DFT results

When the interface of strontium stannate with YLuO3, coherently strained to (001)-oriented SrSnO3 is calculated with a dielectric-dependent hybrid + SOC (remark: this method failed a lab check: barrier for electrons), the conduction band lineup (YLuO3 measured from SrSnO3) is 3.179 eV.
We ran HSE06 + SOC on the interface of indium phosphide with InAlP (81.25% In), coherently strained to (001)-oriented In0.8125Al0.1875P and found that its conduction band lineup (In0.8125Al0.1875P measured from InP) is 0.258 eV, its valence band lineup (InP measured from In0.8125Al0.1875P) is 0.160 eV, its computed E_g(InP) is 1.405 eV and its computed E_g(In0.8125Al0.1875P) is 1.822 eV.
We ran HSE06 + SOC on the interface of SiGe (25% Ge) with SiGe (65.625% Ge), coherently strained to (001)-oriented Si0.5625Ge0.4375 and found that its conduction band lineup (Si0.34375Ge0.65625 measured from Si0.75Ge0.25) is 0.311 eV, its valence band lineup (Si0.75Ge0.25 measured from Si0.34375Ge0.65625) is -0.341 eV, its computed E_g(Si0.75Ge0.25) is 0.910 eV and its computed E_g(Si0.34375Ge0.65625) is 0.879 eV.
We ran HSE06 + SOC on MgS0.125Se0.875/Hg0.25Cd0.75S on InP(110) and found that its conduction band lineup (Hg0.25Cd0.75S measured from MgS0.125Se0.875) is -1.508 eV, its valence band lineup (MgS0.125Se0.875 measured from Hg0.25Cd0.75S) is -0.465 eV, its computed E_g(MgS0.125Se0.875) is 3.573 eV and its computed E_g(Hg0.25Cd0.75S) is 1.600 eV.
We ran HSE06 + SOC on the interface of indium arsenide with Al0.375Ga0.625As0.1875Sb0.8125, coherently strained to (001)-oriented InP and found that its conduction band lineup (Al0.375Ga0.625As0.1875Sb0.8125 measured from InAs) is 1.14 eV, its valence band lineup (InAs measured from Al0.375Ga0.625As0.1875Sb0.8125) is -0.408 eV, its computed E_g(InAs) is 0.319 eV and its computed E_g(Al0.375Ga0.625As0.1875Sb0.8125) is 1.05 eV.
When Si0.34375Ge0.65625/Si0.75Ge0.25 on Si0.75Ge0.25(001) is calculated with HSE06 + SOC, the conduction band lineup (Si0.75Ge0.25 measured from Si0.34375Ge0.65625) is -0.191 eV, the valence band lineup (Si0.34375Ge0.65625 measured from Si0.75Ge0.25) is 0.422 eV, the computed E_g(Si0.34375Ge0.65625) is 0.789 eV and the computed E_g(Si0.75Ge0.25) is 1.020 eV.
When the interface of indium phosphide with In0.5625Al0.4375As0.5P0.5, coherently strained to (110)-oriented AlAs0.9375Sb0.0625 is calculated with HSE06 + SOC, the conduction band lineup (In0.5625Al0.4375As0.5P0.5 measured from InP) is 0.301 eV, the valence band lineup (InP measured from In0.5625Al0.4375As0.5P0.5) is 0.0768 eV, the computed E_g(InP) is 1.40 eV and the computed E_g(In0.5625Al0.4375As0.5P0.5) is 1.78 eV.
We ran HSE06 + SOC on In0.9375Al0.0625Sb/InAs0.1875Sb0.8125 on In0.8125Al0.1875Sb(001) (remark: a layer has next to no gap) and found that its conduction band lineup (InAs0.1875Sb0.8125 measured from In0.9375Al0.0625Sb) is -0.306 eV, its valence band lineup (In0.9375Al0.0625Sb measured from InAs0.1875Sb0.8125) is 0.059 eV, its computed E_g(In0.9375Al0.0625Sb) is 0.209 eV and its computed E_g(InAs0.1875Sb0.8125) is -0.038 eV.
We ran HSE06 + SOC on In0.25Al0.1875Ga0.5625As/AlAs0.75Sb0.25 on GaAs(001) and found that its conduction band lineup (AlAs0.75Sb0.25 measured from In0.25Al0.1875Ga0.5625As) is 0.0784 eV, its valence band lineup (In0.25Al0.1875Ga0.5625As measured from AlAs0.75Sb0.25) is 0.0629 eV, its computed E_g(In0.25Al0.1875Ga0.5625As) is 1.26 eV and its computed E_g(AlAs0.75Sb0.25) is 1.41 eV.
We ran HSE06 + SOC on the interface of InGaP (75% In) with indium phosphide, coherently strained to (001)-oriented InP and found that its conduction band lineup (InP measured from In0.75Ga0.25P) is -0.0421 eV, its valence band lineup (In0.75Ga0.25P measured from InP) is 0.0888 eV, its computed E_g(In0.75Ga0.25P) is 1.34 eV and its computed E_g(InP) is 1.38 eV.
When the interface of In0.25Ga0.75As0.25Sb0.75 with AlAsSb (50% Sb), coherently strained to (001)-oriented InAs is calculated with HSE06 + SOC, the conduction band lineup (AlAs0.5Sb0.5 measured from In0.25Ga0.75As0.25Sb0.75) is 0.458 eV, the valence band lineup (In0.25Ga0.75As0.25Sb0.75 measured from AlAs0.5Sb0.5) is 0.548 eV, the computed E_g(In0.25Ga0.75As0.25Sb0.75) is 0.347 eV and the computed E_g(AlAs0.5Sb0.5) is 1.35 eV.
When the interface of germanium with Al0.8125Ga0.1875P0.875Sb0.125, coherently strained to (110)-oriented Ge is calculated with HSE06 + SOC (remark: this method failed a lab check: barrier for electrons), the conduction band lineup (Al0.8125Ga0.1875P0.875Sb0.125 measured from Ge) is -0.137 eV.
When β-Al0.25In0.5Ga1.25O3/β-Al0.75In0.25GaO3 on β-Ga2O3(010) is calculated with a dielectric-dependent hybrid + SOC, the conduction band lineup (β-Al0.75In0.25GaO3 measured from β-Al0.25In0.5Ga1.25O3) is 0.820 eV, the computed E_g(β-Al0.25In0.5Ga1.25O3) is 4.582 eV and the computed E_g(β-Al0.75In0.25GaO3) is 5.541 eV.
We ran HSE06 + SOC on Hg0.375Mg0.625Te/Cd0.5625Mg0.4375Te on CdTe(001) and found that its conduction band lineup (Cd0.5625Mg0.4375Te measured from Hg0.375Mg0.625Te) is 0.413 eV, its valence band lineup (Hg0.375Mg0.625Te measured from Cd0.5625Mg0.4375Te) is 0.110 eV, its computed E_g(Hg0.375Mg0.625Te) is 1.418 eV and its computed E_g(Cd0.5625Mg0.4375Te) is 1.941 eV.
We ran HSE06 + SOC on the interface of gallium arsenide with In0.75Ga0.25As0.3125P0.6875, coherently strained to (001)-oriented GaAs and found that its conduction band lineup (In0.75Ga0.25As0.3125P0.6875 measured from GaAs) is -0.211 eV, its valence band lineup (GaAs measured from In0.75Ga0.25As0.3125P0.6875) is 0.124 eV, its computed E_g(GaAs) is 1.30 eV and its computed E_g(In0.75Ga0.25As0.3125P0.6875) is 1.22 eV.
We ran HSE06 + SOC on the interface of GaAs0.125P0.625Sb0.25 with germanium, coherently strained to (110)-oriented Ge (remark: this method failed a lab check: barrier for electrons) and found that its conduction band lineup (Ge measured from GaAs0.125P0.625Sb0.25) is -0.353 eV.
When the interface of aluminum arsenide with AlGaAs (87.5% Al), coherently strained to (001)-oriented Al0.875Ga0.125As is calculated with HSE06 + SOC, the conduction band lineup (Al0.875Ga0.125As measured from AlAs) is 0.070 eV, the valence band lineup (AlAs measured from Al0.875Ga0.125As) is -0.076 eV, the computed E_g(AlAs) is 1.991 eV and the computed E_g(Al0.875Ga0.125As) is 1.985 eV.
We ran HSE06 + SOC on In0.3125Ga0.6875As0.125Sb0.875/AlAs0.5Sb0.5 on GaSb(001) and found that its conduction band lineup (AlAs0.5Sb0.5 measured from In0.3125Ga0.6875As0.125Sb0.875) is 0.378 eV, its valence band lineup (In0.3125Ga0.6875As0.125Sb0.875 measured from AlAs0.5Sb0.5) is 0.609 eV, its computed E_g(In0.3125Ga0.6875As0.125Sb0.875) is 0.333 eV and its computed E_g(AlAs0.5Sb0.5) is 1.32 eV.
When the interface of InGaP (56.25% In) with In0.4375Ga0.5625As0.875P0.125, coherently strained to (001)-oriented GaP0.5Sb0.5 is calculated with HSE06 + SOC, the conduction band lineup (In0.4375Ga0.5625As0.875P0.125 measured from In0.5625Ga0.4375P) is -0.376 eV, the valence band lineup (In0.5625Ga0.4375P measured from In0.4375Ga0.5625As0.875P0.125) is -0.380 eV, the computed E_g(In0.5625Ga0.4375P) is 1.63 eV and the computed E_g(In0.4375Ga0.5625As0.875P0.125) is 0.876 eV.
We ran HSE06 + SOC on the interface of aluminum antimonide with GaAsSb (87.5% Sb), coherently strained to (001)-oriented GaSb and found that its conduction band lineup (GaAs0.125Sb0.875 measured from AlSb) is -0.592 eV, its valence band lineup (AlSb measured from GaAs0.125Sb0.875) is -0.426 eV, its computed E_g(AlSb) is 1.456 eV and its computed E_g(GaAs0.125Sb0.875) is 0.438 eV.
When the interface of In0.1875Al0.3125Ga0.5Sb with In0.9375Ga0.0625As0.875Sb0.125, coherently strained to (001)-oriented Al0.875Ga0.125Sb is calculated with HSE06 + SOC, the conduction band lineup (In0.9375Ga0.0625As0.875Sb0.125 measured from In0.1875Al0.3125Ga0.5Sb) is -1.13 eV, the valence band lineup (In0.1875Al0.3125Ga0.5Sb measured from In0.9375Ga0.0625As0.875Sb0.125) is 0.330 eV, the computed E_g(In0.1875Al0.3125Ga0.5Sb) is 0.880 eV and the computed E_g(In0.9375Ga0.0625As0.875Sb0.125) is 0.0807 eV.
We ran HSE06 + SOC on the interface of In0.0625Ga0.9375As0.4375P0.5625 with InGaP (75% In), coherently strained to (001)-oriented GaAs and found that its conduction band lineup (In0.75Ga0.25P measured from In0.0625Ga0.9375As0.4375P0.5625) is -0.285 eV, its valence band lineup (In0.0625Ga0.9375As0.4375P0.5625 measured from In0.75Ga0.25P) is 0.199 eV, its computed E_g(In0.0625Ga0.9375As0.4375P0.5625) is 1.701 eV and its computed E_g(In0.75Ga0.25P) is 1.615 eV.
We ran HSE06 + SOC on the interface of gallium arsenide with In0.125Al0.5Ga0.375As0.1875P0.8125, coherently strained to (001)-oriented GaAs and found that its conduction band lineup (In0.125Al0.5Ga0.375As0.1875P0.8125 measured from GaAs) is 0.0279 eV, its valence band lineup (GaAs measured from In0.125Al0.5Ga0.375As0.1875P0.8125) is 0.573 eV, its computed E_g(GaAs) is 1.30 eV and its computed E_g(In0.125Al0.5Ga0.375As0.1875P0.8125) is 1.91 eV.
We ran HSE06 + SOC on In0.25Al0.75As0.3125Sb0.6875/Al0.875Ga0.125Sb on InAs(001) and found that its conduction band lineup (Al0.875Ga0.125Sb measured from In0.25Al0.75As0.3125Sb0.6875) is 0.029 eV, its valence band lineup (In0.25Al0.75As0.3125Sb0.6875 measured from Al0.875Ga0.125Sb) is -0.106 eV, its computed E_g(In0.25Al0.75As0.3125Sb0.6875) is 1.435 eV and its computed E_g(Al0.875Ga0.125Sb) is 1.358 eV.
We ran HSE06 + SOC on the interface of AlAsP (93.75% P) with ZnSTe (50% Te), coherently strained to (110)-oriented GaAs0.8125P0.1875 (remark: this method failed a lab check: barrier for electrons) and found that its conduction band lineup (ZnS0.5Te0.5 measured from AlAs0.0625P0.9375) is 0.497 eV.
When the interface of In0.0625Al0.9375As0.9375P0.0625 with AlGaAs (56.25% Al), coherently strained to (110)-oriented Al0.5625Ga0.4375As is calculated with HSE06 + SOC, the conduction band lineup (Al0.5625Ga0.4375As measured from In0.0625Al0.9375As0.9375P0.0625) is 0.226 eV, the valence band lineup (In0.0625Al0.9375As0.9375P0.0625 measured from Al0.5625Ga0.4375As) is -0.197 eV, the computed E_g(In0.0625Al0.9375As0.9375P0.0625) is 1.928 eV and the computed E_g(Al0.5625Ga0.4375As) is 1.957 eV.
When BaTiO3/KNb0.5Sb0.5O3 on KNb0.5Sb0.5O3(001) is calculated with a dielectric-dependent hybrid + SOC (remark: this method failed a lab check: barrier for electrons), the conduction band lineup (KNb0.5Sb0.5O3 measured from BaTiO3) is 0.710 eV.
We ran HSE06 + SOC on the interface of AlGaN (93.75% Al) with In0.1875Al0.625Ga0.1875N, coherently strained to (0001)-oriented GaN and found that its conduction band lineup (In0.1875Al0.625Ga0.1875N measured from Al0.9375Ga0.0625N) is -1.08 eV, its computed E_g(Al0.9375Ga0.0625N) is 4.93 eV and its computed E_g(In0.1875Al0.625Ga0.1875N) is 3.66 eV.
When Zn0.5625Cd0.4375Se/Zn0.4375Cd0.1875Mg0.375Se0.5625Te0.4375 on Zn0.625Cd0.375Se(001) is calculated with HSE06 + SOC, the conduction band lineup (Zn0.4375Cd0.1875Mg0.375Se0.5625Te0.4375 measured from Zn0.5625Cd0.4375Se) is 0.563 eV, the valence band lineup (Zn0.5625Cd0.4375Se measured from Zn0.4375Cd0.1875Mg0.375Se0.5625Te0.4375) is -0.433 eV, the computed E_g(Zn0.5625Cd0.4375Se) is 1.80 eV and the computed E_g(Zn0.4375Cd0.1875Mg0.375Se0.5625Te0.4375) is 1.93 eV.
We ran HSE06 + SOC on the interface of In0.5Al0.0625Ga0.4375As with indium phosphide, coherently strained to (001)-oriented InP and found that its conduction band lineup (InP measured from In0.5Al0.0625Ga0.4375As) is 0.234 eV, its valence band lineup (In0.5Al0.0625Ga0.4375As measured from InP) is 0.408 eV, its computed E_g(In0.5Al0.0625Ga0.4375As) is 0.742 eV and its computed E_g(InP) is 1.384 eV.
We ran HSE06 + SOC on GaAs0.5Sb0.5/In0.4375Al0.5625As on In0.9375Ga0.0625P(001) and found that its conduction band lineup (In0.4375Al0.5625As measured from GaAs0.5Sb0.5) is 0.0812 eV, its valence band lineup (GaAs0.5Sb0.5 measured from In0.4375Al0.5625As) is 0.730 eV, its computed E_g(GaAs0.5Sb0.5) is 0.765 eV and its computed E_g(In0.4375Al0.5625As) is 1.58 eV.
We ran HSE06 + SOC on In0.8125Al0.1875P/In0.4375Ga0.5625As on In0.8125Al0.1875P(001) and found that its conduction band lineup (In0.4375Ga0.5625As measured from In0.8125Al0.1875P) is -0.509 eV, its valence band lineup (In0.8125Al0.1875P measured from In0.4375Ga0.5625As) is -0.587 eV, its computed E_g(In0.8125Al0.1875P) is 1.82 eV and its computed E_g(In0.4375Ga0.5625As) is 0.727 eV.